crystal & symmetry & case & method & remark & calculated Eg [eV] \\
\hline
Mg2Li4SiTe2 & P-3m1, no. 164 & - & DD-r2SCANH with spin-orbit coupling & - & 1.7 \\
MgAs2 & I4122, no. 98 & with the lattice vectors of CdAs2 & r2SCAN+rVV10 & - & 1.1 \\
Pu3TlK4O12 & Fmmm, no. 69 & - & DFT (r2SCAN) & - & 0.7 \\
TcPbO4Cl & C2/m, no. 12 & - & hybrid DFT (HSE06) & - & 3.1 \\
Na2Zn3Se4O12 & C2/c, no. 15 & r2SCAN-optimized structure & HSE06 with spin-orbit coupling & - & 5.1 \\
FrNiO2 & C2/m & - & hybrid DFT (HSE06) & - & 3.1 \\
PaK3O4 & Cmmm, no. 65 & - & hybrid DFT (HSE06) & - & 4.6 \\
C18H14ClNO3 & P21 & - & hybrid DFT (HSE06) & - & 4.4 \\
Os2LuSi2 & I4/mmm, no. 139 & - & optB88-vdW & - & 0.0 \\
BiSbOSe2 & Cmc21, no. 36 & - & r2SCAN0+SOC & - & 1.5 \\
Co3NiLa4O12 & P-1, no. 2 & - & hybrid DFT (HSE06) & - & 1.6 \\
VHfWO6 & P2, no. 3 & - & hybrid DFT (HSE06) & doubtful & 1.9 \\
Nb3MoC2N2 & P3m1, no. 156 & - & HSE12+SOC & - & 0.0 \\
Li3InN2 & Ia-3 & - & hybrid DFT (HSE06) & - & 2.3 \\
CdNaCsS2 & I-4m2, no. 119 & - & PBEsol0 & - & 3.4 \\
C26H20MnN10O4S2 & P-1, no. 2 & - & r2SCAN+rVV10 & - & 0.6 \\
Y4SbAs3 & Pm-3m & - & WC & - & 0.0 \\
AgScP2S6 & P-31c & - & GW (G₀W₀@r2SCAN) & - & 3.3 \\
MgZn6V12O24 & P1 & - & hybrid DFT (HSE06) & - & 1.6 \\
weberite-type TaHo3O7 & - & - & hybrid DFT (HSE06) & 4f levels left out & 5.1 \\
CuPd2CoFe4 & P4/mmm, no. 123 & - & PBEsol+DMFT & - & 0.0 \\
SrRb2P2O7 & C2/c, no. 15 & - & hybrid DFT (HSE06) & - & 6.6 \\
MgGeS3 & P21/c, no. 14 & - & r2SCAN+rVV10 & - & 2.8 \\
Ir2Ru6V & Cmcm, no. 63 & - & DFT (r2SCAN) & - & 0.0 \\